DFT results

| Compound | Space group | Method | Result |
|---|---|---|---|
| trigonal Ra<sub>2</sub>CaF<sub>6</sub> | P-3 | r2SCAN+rVV10 | volume of the unit cell 153.9 Å³; number of atoms in the cell 9 |
| Pt9Zn2Sb | P4/mmm | DFT (r2SCAN) | unit cell volume (12 atoms) 184.3 Å³ |
| rhombohedral TlLaIn<sub>2</sub>Cl<sub>6</sub> | R3 | PET-MAD-S 1.6 (machine-learned potential) | unit cell volume (hexagonal axes) 1033 Å³; number of atoms in the cell 30 |
| orthorhombic LaCr<sub>2</sub>P<sub>2</sub> | Pmmn | DFT-PBE | cell volume (10 atoms) 177.5 Å³ |
| rhombohedral HgCd<sub>3</sub>Se<sub>2</sub>Te<sub>2</sub> | R3m | DFT-PBEsol | volume of the conventional unit cell (hexagonal axes) 753.0 Å³; number of formula units Z 3 |
| monoclinic LaLuF<sub>6</sub> | P2/m | PET-MAD-S 1.6 (machine-learned potential) | volume of the unit cell 125.7 Å³; number of formula units Z 1 |
| tetragonal AgGa<sub>4</sub>AlTe<sub>8</sub> | P-42m | DFT (r2SCAN) | cell volume V 441.5 Å³; number of atoms in the cell 14 |
| triclinic C<sub>14</sub>H<sub>18</sub>N<sub>4</sub>Se<sub>2</sub> | P-1 | r2SCAN+rVV10 | volume of the unit cell 719.0 Å³; number of atoms in the cell 76 |
| Cs3BiSbI9 | P3m1 | PET-OMat-S (machine-learned potential) | cell volume V (Z = 1) 707.5 Å³; volume per atom 50.53 Å³ |
| tetragonal PaAs<sub>2</sub> | P4/nmm | DFT (r2SCAN) | unit-cell volume 131.0 Å³; number of atoms in the cell 6 |
| orthorhombic La<sub>4</sub>Y<sub>2</sub>SbP<sub>3</sub> | Amm2 | DFT (r2SCAN) | cell volume V (20 atoms) 544.5 Å³; volume per atom 27.22 Å³ |
| monoclinic CH<sub>2</sub>Br<sub>2</sub> | C2/c | r2SCAN+D3(BJ)-ATM | conventional cell volume 733.9 Å³; number of formula units Z 8; volume per atom 18.35 Å³ |
| otavite (CdCO<sub>3</sub>) | - | SevenNet-0 (machine-learned potential) | cell volume V (hexagonal axes) 360.6 Å³; number of atoms in the cell 30 |
| tetragonal BSiGeAs | P-4 | PET-OMat-S (machine-learned potential) | volume of the unit cell (16 atoms) 278.1 Å³; volume per atom 17.38 Å³ |
| rutile HfO<sub>2</sub> | - | MACE-MPA-0 (machine-learned potential) | cell volume (Z = 2) 76.42 Å³; volume per atom 12.74 Å³ |
| orthorhombic RbTcClF<sub>4</sub> | Ima2 | DFT (r2SCAN) | unit cell volume (Z = 4) 566.7 Å³ |
| Fe2CoPd | P4/mmm | DFT-PBE | unit-cell volume 51.08 Å³; number of atoms in the cell 4; volume per atom 12.77 Å³ |
| monoclinic Ca<sub>3</sub>Bi<sub>3</sub>As<sub>2</sub>PS<sub>3</sub> | Cm | DFT (r2SCAN) | conventional cell volume (24 atoms) 613.3 Å³ |
| TaNbSe6 | Pm | rev-vdW-DF2 | unit-cell volume 170.9 Å³; number of formula units Z 1 |
| trigonal TiP<sub>2</sub>O<sub>6</sub>F<sub>2</sub> | P-3 | rev-vdW-DF2 | cell volume 143.6 Å³; number of atoms in the cell 11; volume per atom 13.06 Å³ |
| orthorhombic Ba<sub>3</sub>CaO<sub>4</sub> | Cmmm | DFT (LDA) | cell volume (16 atoms) 292.9 Å³; volume per atom 18.31 Å³ |
| cubic P | I-43d | DFT-PBE | conventional cell volume 271.2 Å³; number of atoms in the cell 16 |
| hexagonal AlBNP | P-6m2 | PET-OMat-S+D3(BJ) (machine-learned potential) | volume of the unit cell 56.31 Å³; number of formula units Z 1 |
| cubic WFe<sub>15</sub> | Pm-3m | DFT (r2SCAN) | conventional cell volume 189.0 Å³; number of formula units Z 1; volume per atom 11.81 Å³ |